formula & symmetry & case & functional & remark & result \\
\hline
Zr2MnOs3 & R-3m & - & r²SCAN & - & Zr 4d contribution to N(EF) in states per eV per Zr atom 0.62; Mn 3d contribution to N(EF) in states per eV per Mn atom 0.34; Os 5d contribution to N(EF) in states per eV per Os atom 0.68 \\
CuPdSbS3 & P212121 & interstitial S, in the growth that favours it most & r²SCAN with HSE06 band edges & further charges may be stable & formation energy E_f of the defect with charge 0 for a Fermi level at the top of the valence band 1.66 eV; formation energy E_f of the defect with charge -1 for a Fermi level at the top of the valence band 3.10 eV; formation energy E_f of the defect with charge -2 for a Fermi level at the top of the valence band 4.67 eV \\
Mo2GaC MAX phase & P63/mmc & +2% biaxial strain in the (0001) plane & LDA & - & lowest ω_opt(Γ) (< 0 if imaginary) 88.68 cm⁻¹ \\
ScNi8 & I4/mmm & - & r²SCAN & - & volume 11.4 Å3/atom \\